{"formula": "orthorhombic TbNiGe", "sg": "Pnma", "xc": "r2SCAN", "conventional cell volume [Å³]": 212.2, "number of atoms in the cell": 12}
{"formula": "monoclinic Sr3GaAlAs4", "sg": "C2", "xc": "r2SCAN+rVV10", "conventional cell volume (Z = 4) [Å³]": 959.8}
{"formula": "monoclinic Co2Ag2CuRu", "sg": "C2/m", "xc": "r2SCAN", "conventional cell volume [Å³]": 335.7, "number of formula units Z": 4}
{"formula": "tetragonal YTiN", "sg": "P-42_1m", "xc": "r2SCAN", "conventional cell volume [Å³]": 1182, "number of formula units Z": 24}
{"formula": "tetragonal Sr2Ca2Sb2Se", "sg": "I4/mmm", "xc": "r2SCAN", "conventional cell volume (Z = 2) [Å³]": 489.6}
{"formula": "cubic Sc3Ge", "sg": "Pm-3m", "xc": "r2SCAN", "conventional cell volume (4 atoms) [Å³]": 81.72, "volume per atom [Å³]": 20.43}
{"formula": "orthorhombic CdPt3O6", "sg": "Cmmm", "xc": "r2SCAN", "conventional cell volume (Z = 2) [Å³]": 234.8}
{"formula": "tetragonal LiBaSF", "sg": "P4/nmm", "xc": "r2SCAN", "conventional cell volume [Å³]": 159.4, "number of atoms in the cell": 8, "volume per atom [Å³]": 19.92}
{"formula": "orthorhombic PtCu", "sg": "Pmmn", "xc": "LDA", "conventional cell volume [Å³]": 52.14, "number of formula units Z": 2}
{"formula": "hexagonal TiCrSn4", "sg": "P6_222", "xc": "r2SCAN", "conventional cell volume (18 atoms) [Å³]": 392.0, "volume per atom [Å³]": 21.78}
{"formula": "TiCu2Ga", "sg": "Fm-3m", "xc": "PET-MAD-S 1.6 (machine-learned potential)", "conventional cell volume (16 atoms) [Å³]": 212.4}
{"formula": "cubic Ti3InN4", "sg": "Pm-3m", "xc": "PBE", "conventional cell volume (8 atoms) [Å³]": 84.13, "volume per atom [Å³]": 10.52}
{"formula": "monoclinic GePb2O6", "sg": "C2", "xc": "MACE-MPA-0 (machine-learned potential)", "conventional cell volume [Å³]": 248.5, "number of atoms in the cell": 18}
{"formula": "TaTe2", "sg": "P63mc", "xc": "PBE+D3(BJ)", "conventional cell volume (12 atoms) [Å³]": 304.1}
{"formula": "tetragonal SrCaMn2Bi4", "sg": "P4mm", "xc": "LDA", "remark": "not the ground state", "conventional cell volume [Å³]": 206.7, "number of atoms in the cell": 8, "volume per atom [Å³]": 25.83}
{"formula": "tetragonal Sr3MgGa2", "sg": "P4/mmm", "xc": "r2SCAN", "conventional cell volume [Å³]": 189.1, "number of atoms in the cell": 6}